DFT results

formula, symmetry, theory, remark, magnetic moment [μB/formula unit]
Zn(OH)Cl, Pna2₁, PBEsol, -, 0.00
LiZrGe, P-62m, r²SCAN, -, 0.00
MnInF5, Cmcm, r²SCAN, -, 0.00
LaRhSi₂As, I4mm, r²SCAN, -, 0.00
SrMn₂P₂, I4/mmm, r2SCANh, -, 0.00
FeMn, Pm3̄m, PBEsol+SOC, doubtful: the result may owe much to the strain of another method's geometry; other calculations of this phase find no net moment, 3.28
Mn₂Fe₃PtNi₄, P4mm, r²SCAN, another spin order may be lower, 19.75
ZnFe₂V₃O₁₁, P1̄, r2SCAN+U, -, 0.00
TeSeO₄, Pmc2₁, r²SCAN, -, 0.00
Ti₄NbIn₃, I4/mmm, r²SCAN, -, 0.00
AsTe₂, C2/m, r2SCAN+D4, -, 0.00
LiNiO₂, P4/mmm, WC, -, 0.00